DFT results

* Ag₂GaAlSe₄ (space group I4̄, #82): PBEsol unit cell volume 386.9 Å³, number of formula units Z 2, volume per atom 24.18 Å³
* ordered Ge₀.₂₅Si₀.₇₅C (space group Pmm2, #25): LDA volume of the unit cell 87.37 Å³, number of atoms in the cell 8
* pyrite-type SiO2 (space group Pa-3): non-SCC DFTB (tight binding) unit cell volume 83.85 Å³, number of atoms in the cell 12
* Cs2Te5 (space group C2/m): PBEsol volume of the unit cell 563.0 Å³, number of atoms in the cell 14, volume per atom 40.21 Å³
* K₂Ti(BO₃)₂ (space group R3̄m, #166): r²SCAN volume of the unit cell (hexagonal axes, Z = 3) 389.7 Å³
* Al8As3PSb4 (space group I-4m2): PET-MAD-S 1.6 (machine-learned potential) cell volume 824.7 Å³, number of formula units Z 2
* diamminenickel(II) chloride (Ni(NH₃)₂Cl₂) (space group C2/m, #12): r2SCAN+U+rVV10 conventional cell volume 227.3 Å³, number of formula units Z 2
* YCo₉Si₂ (space group I4₁/amd, #141): PBE volume of the unit cell 583.2 Å³, number of formula units Z 4
* Hf4SSe6Te (space group Cm): r2SCAN+D3(BJ)-ATM unit-cell volume (24 atoms) 625.7 Å³
* Ti₃Fe₂Ru₄Si₃ (space group Imm2, #44): HISS+SOC volume of the unit cell 297.5 Å³, number of formula units Z 2, volume per atom 12.40 Å³
* Ba₄ZnBi₅ (space group C2/m, #12): PBEsol unit-cell volume 724.2 Å³, number of formula units Z 2
* Na₂BeSiO₄ (space group I4̄, #82): r²SCAN conventional cell volume (16 atoms) 168.0 Å³
* Er₂Au (space group Pnma, #62): r²SCAN unit cell volume (Z = 4) 301.0 Å³, volume per atom 25.08 Å³
* MnFeRuNi₅ (space group Pmm2, #25): PBEsol conventional cell volume 88.34 Å³, number of atoms in the cell 8
* BaBi₂HfO₆ (space group R3, #146): PBEsol unit cell volume (hexagonal axes) 479.8 Å³, number of atoms in the cell 30
* fluorine (F) (space group R3̄m, #166): HSE06+D3 (remark: doubtful: two programs disagree under rVV10) unit cell volume (hexagonal axes) 96.94 Å³, number of atoms in the cell 6, volume per atom 16.16 Å³